Ba2CuGa [P21/m] was studied in DFT-r2SCAN, where its energy above hull equals 26 meV/atom, its cohesive energy equals 2.94 eV/atom, its states at Fermi level equals 0.58 per eV per atom, its unenhanced Sommerfeld coefficient equals 5.48 mJ/(mol K²) and its density equals 5.15 g/cm³. Within DFT-r2SCAN, Pd12Cu5Au [C2/m] is found to have an energy above hull of 26 meV/atom, a cohesive energy of 4.06 eV/atom, a states at Fermi level of 1.09 per eV per atom, an unenhanced Sommerfeld coefficient of 46.4 mJ/(mol K²), a density of 11.61 g/cm³ and a formation energy with spin-orbit coupling of -0.058 eV/atom.